Compound & Space group & Theory & Electronic density of states N(E$_F$) with SO coupling [per eV per atom] \\
\hline
Li$_2$Hg$_8$In$_3$ & No. 65 & r²SCAN & 0.35 \\